Within DFT (r2SCAN), La3Ru3Zn (P21/m) is found to have a N_5d(E_F) of La in states/(eV·La atom) of 0.39, a N_4f(E_F) of La in states/(eV·La atom) of 0.055, a N_4d(E_F) of Ru in states/(eV·Ru atom) of 0.72 and a N_3d(E_F) of Zn in states/(eV·Zn atom) of 0.018. hexagonal Ba-Rh-Ga compound Ba2RhGa3 (P6_3/mmc) was studied in DFT (r2SCAN), where its N_5d(E_F) of Ba in states/(eV·Ba atom) equals 0.56, its N_4d(E_F) of Rh in states/(eV·Rh atom) equals 0.55, its N_4s(E_F) of Ga in states/(eV·Ga atom) equals 0.052 and its N_4p(E_F) of Ga in states/(eV·Ga atom) equals 0.54. orthorhombic Ti-Ta-Al compound Ti3Ta2Al3 (Immm) was studied in DFT (r2SCAN), where its N_3d(E_F) of Ti in states/(eV·Ti atom) equals 1.06, its N_5d(E_F) of Ta in states/(eV·Ta atom) equals 0.74 and its N_3p(E_F) of Al in states/(eV·Al atom) equals 0.18. Within DFT (r2SCAN), tetragonal Ir-Pt-Zn compound IrPtZn2 (P4/mmm) is found to have a N_5d(E_F) of Ir in states/(eV·Ir atom) of 0.48, a N_5d(E_F) of Pt in states/(eV·Pt atom) of 0.27 and a N_3d(E_F) of Zn in states/(eV·Zn atom) of 0.014. tetragonal Ba-Mg-Ag compound Ba4Mg3Ag (P4/mmm) was studied in DFT (r2SCAN), where its N_5d(E_F) of Ba in states/(eV·Ba atom) equals 1.26 and its N_4d(E_F) of Ag in states/(eV·Ag atom) equals 0.035. Within DFT (r2SCAN), orthorhombic V-Mo compound VMo2 (Cmcm) is found to have a N_3d(E_F) of V in states/(eV·V atom) of 0.57 and a N_4d(E_F) of Mo in states/(eV·Mo atom) of 0.34. tetragonal lanthanum magnesium tin nitride La2MgSnN (P4/mmm) was studied in DFT (r2SCAN), where its N_5d(E_F) of La in states/(eV·La atom) equals 0.70, its N_4f(E_F) of La in states/(eV·La atom) equals 0.12, its N_5s(E_F) of Sn in states/(eV·Sn atom) equals 0.025, its N_5p(E_F) of Sn in states/(eV·Sn atom) equals 0.25 and its N_2p(E_F) of N in states/(eV·N atom) equals 0.11. NiCu14Si (Amm2) was studied in DFT (r2SCAN), where its N_3d(E_F) of Ni in states/(eV·Ni atom) equals 0.64, its N_3d(E_F) of Cu in states/(eV·Cu atom) equals 0.10 and its N_3p(E_F) of Si in states/(eV·Si atom) equals 0.49. tetragonal Y-Ru-Zn compound Y2RuZn4 (P4/nmm) was studied in DFT (r2SCAN), where its N_4d(E_F) of Y in states/(eV·Y atom) equals 0.15, its N_4d(E_F) of Ru in states/(eV·Ru atom) equals 0.24 and its N_3d(E_F) of Zn in states/(eV·Zn atom) equals 0.003. Within DFT (r2SCAN), tetragonal scandium ruthenium rhodium carbide ScRu2RhC (P4/mmm) is found to have a N_3d(E_F) of Sc in states/(eV·Sc atom) of 0.050, a N_4d(E_F) of Ru in states/(eV·Ru atom) of 0.66, a N_4d(E_F) of Rh in states/(eV·Rh atom) of 0.34 and a N_2p(E_F) of C in states/(eV·C atom) of 0.024. Within DFT (r2SCAN), orthorhombic V-Ni-Rh compound V6NiRh5 (Immm) is found to have a N_3d(E_F) of V in states/(eV·V atom) of 0.99, a N_3d(E_F) of Ni in states/(eV·Ni atom) of 0.32 and a N_4d(E_F) of Rh in states/(eV·Rh atom) of 0.34. Within DFT (r2SCAN), tetragonal Ca-Mg compound CaMg12 (I4/mmm) is found to have a N_3d(E_F) of Ca in states/(eV·Ca atom) of 0.69. rhombohedral Zn-Ga-Al compound Zn7Ga12Al (R-3) was studied in DFT (r2SCAN), where its N_3d(E_F) of Zn in states/(eV·Zn atom) equals 0.011, its N_4s(E_F) of Ga in states/(eV·Ga atom) equals 0.11, its N_4p(E_F) of Ga in states/(eV·Ga atom) equals 0.33 and its N_3p(E_F) of Al in states/(eV·Al atom) equals 0.15. trigonal AgBa3Te2O9 (P-3m1) was studied in DFT (r2SCAN), where its N_4d(E_F) of Ag in states/(eV·Ag atom) equals 0.063, its N_5d(E_F) of Ba in states/(eV·Ba atom) equals 0.002, its N_5s(E_F) of Te in states/(eV·Te atom) equals 0.095, its N_5p(E_F) of Te in states/(eV·Te atom) equals 0.055 and its N_2p(E_F) of O in states/(eV·O atom) equals 0.047. Within DFT (r2SCAN), monoclinic lithium iron nitride Li7FeN4 (P2_1/m) is found to have a N_3d(E_F) of Fe in states/(eV·Fe atom) of 0.64 and a N_2p(E_F) of N in states/(eV·N atom) of 0.31. Within r2SCAN+rVV10, La8GeAs3Te4 (R-3m) is found to have a N_5d(E_F) of La in states/(eV·La atom) of 0.63, a N_4f(E_F) of La in states/(eV·La atom) of 0.088, a N_4s(E_F) of Ge in states/(eV·Ge atom) of 0.002, a N_4p(E_F) of Ge in states/(eV·Ge atom) of 0.12, a N_4s(E_F) of As in states/(eV·As atom) of 0.002 and a N_4p(E_F) of As in states/(eV·As atom) of 0.062.